Within DFT-r2SCAN, La2NiCu2 (space group C2/m) is found to have a PDOS(E_F) of lanthanum 5d orbitals per eV per atom of La of 0.78, a PDOS(E_F) of lanthanum 4f orbitals per eV per atom of La of 0.074, a PDOS(E_F) of nickel 3d orbitals per eV per atom of Ni of 0.28 and a PDOS(E_F) of copper 3d orbitals per eV per atom of Cu of 0.067.
Within DFT-r2SCAN, Mg4TiZn5 (space group P4/mmm) is found to have a PDOS(E_F) of titanium 3d orbitals per eV per atom of Ti of 1.41 and a PDOS(E_F) of zinc 3d orbitals per eV per atom of Zn of 0.008.
Rh7Pd (space group Fm-3m) was studied in DFT-r2SCAN, where its PDOS(E_F) of rhodium 4d orbitals per eV per atom of Rh equals 1.45 and its PDOS(E_F) of palladium 4d orbitals per eV per atom of Pd equals 1.27.
Within DFT-r2SCAN, Zr4Mo2Ga3C3 (space group C2/c) is found to have a PDOS(E_F) of zirconium 4d orbitals per eV per atom of Zr of 0.44, a PDOS(E_F) of molybdenum 4d orbitals per eV per atom of Mo of 0.59, a PDOS(E_F) of gallium 4s orbitals per eV per atom of Ga of 0.014, a PDOS(E_F) of gallium 4p orbitals per eV per atom of Ga of 0.16 and a PDOS(E_F) of carbon 2p orbitals per eV per atom of C of 0.066.
Pd2ZnAl8 (space group C2/m) was studied in DFT-r2SCAN, where its PDOS(E_F) of palladium 4d orbitals per eV per atom of Pd equals 0.10, its PDOS(E_F) of zinc 3d orbitals per eV per atom of Zn equals 0.014 and its PDOS(E_F) of aluminum 3p orbitals per eV per atom of Al equals 0.17.
Within DFT-r2SCAN, Ag2InAl2 (space group P4/mbm) is found to have a PDOS(E_F) of silver 4d orbitals per eV per atom of Ag of 0.050, a PDOS(E_F) of indium 5s orbitals per eV per atom of In of 0.11, a PDOS(E_F) of indium 5p orbitals per eV per atom of In of 0.32 and a PDOS(E_F) of aluminum 3p orbitals per eV per atom of Al of 0.26.
Within DFT-r2SCAN, Nb2VRu (space group P4/mmm) is found to have a PDOS(E_F) of niobium 4d orbitals per eV per atom of Nb of 0.34, a PDOS(E_F) of vanadium 3d orbitals per eV per atom of V of 0.91 and a PDOS(E_F) of ruthenium 4d orbitals per eV per atom of Ru of 0.30.
Within DFT-r2SCAN, Mg8RhIn2 (space group Immm) is found to have a PDOS(E_F) of rhodium 4d orbitals per eV per atom of Rh of 0.19, a PDOS(E_F) of indium 5s orbitals per eV per atom of In of 0.043 and a PDOS(E_F) of indium 5p orbitals per eV per atom of In of 0.63.
scandium monoselenide (ScSe) (space group Cmcm) was studied in r2SCAN+rVV10, where its PDOS(E_F) of scandium 3d orbitals per eV per atom of Sc equals 0.70 and its PDOS(E_F) of selenium 4p orbitals per eV per atom of Se equals 0.068.
Y5Ge2Bi2 (space group Cmce) was studied in r2SCAN+rVV10, where its PDOS(E_F) of yttrium 4d orbitals per eV per atom of Y equals 1.09, its PDOS(E_F) of germanium 4s orbitals per eV per atom of Ge equals 0.005, its PDOS(E_F) of germanium 4p orbitals per eV per atom of Ge equals 0.068, its PDOS(E_F) of bismuth 6s orbitals per eV per atom of Bi equals 0.007 and its PDOS(E_F) of bismuth 6p orbitals per eV per atom of Bi equals 0.068.
GdYB8 (space group Cmmm) was studied in DFT-r2SCAN, where its PDOS(E_F) of gadolinium 5d orbitals per eV per atom of Gd equals 0.21, its PDOS(E_F) of gadolinium 4f orbitals per eV per atom of Gd equals 0.035, its PDOS(E_F) of yttrium 4d orbitals per eV per atom of Y equals 0.24 and its PDOS(E_F) of boron 2p orbitals per eV per atom of B equals 0.057.
Within DFT-r2SCAN, Ti3Bi (space group Pm-3n) is found to have a PDOS(E_F) of titanium 3d orbitals per eV per atom of Ti of 0.63, a PDOS(E_F) of bismuth 6s orbitals per eV per atom of Bi of 0.003 and a PDOS(E_F) of bismuth 6p orbitals per eV per atom of Bi of 0.054.
MgSb3 (space group Pmm2) was studied in r2SCAN+rVV10, where its PDOS(E_F) of antimony 5s orbitals per eV per atom of Sb equals 0.031 and its PDOS(E_F) of antimony 5p orbitals per eV per atom of Sb equals 0.35.
Within DFT-r2SCAN, Sc4ZrAl2 (space group R-3m) is found to have a PDOS(E_F) of scandium 3d orbitals per eV per atom of Sc of 1.09, a PDOS(E_F) of zirconium 4d orbitals per eV per atom of Zr of 1.00 and a PDOS(E_F) of aluminum 3p orbitals per eV per atom of Al of 0.21.
Sc2CuGa (space group Fm-3m) was studied in DFT-r2SCAN, where its PDOS(E_F) of scandium 3d orbitals per eV per atom of Sc equals 0.82, its PDOS(E_F) of copper 3d orbitals per eV per atom of Cu equals 0.11, its PDOS(E_F) of gallium 4s orbitals per eV per atom of Ga equals 0.007 and its PDOS(E_F) of gallium 4p orbitals per eV per atom of Ga equals 0.11.
Ti2MnRu (space group Fm-3m) was studied in DFT-r2SCAN, where its PDOS(E_F) of titanium 3d orbitals per eV per atom of Ti equals 0.36, its PDOS(E_F) of manganese 3d orbitals per eV per atom of Mn equals 1.14 and its PDOS(E_F) of ruthenium 4d orbitals per eV per atom of Ru equals 0.24.